According to PET-OMAD-S+D3(BJ) (machine-learned potential), BaMgPH in P63mc has a min. optical phonon freq. at Γ (imag. as negative) of 71.19 1/cm.
At the PET-MAD-S 1.6 (machine-learned potential) level, delta-AuSn in P63/mmc (+1% uniaxial strain along [0001], other dimensions held) shows a min. optical phonon freq. at Γ (imag. as negative) of 47.25 1/cm.
According to GGA-PBEsol, gallium niobate (GaNbO₄) in C2/m (under biaxial strain of +1.5% in the (001) plane, other dimensions fixed) has a min. optical phonon freq. at Γ (imag. as negative) of 98.86 1/cm, a one-third of the trace of the high-frequency dielectric tensor of 4.617 and a direction-averaged n(0) of 2.149.
At the HSE06 level, KGeO₆I in P312 shows a min. optical phonon freq. at Γ (imag. as negative) of 101.8 1/cm.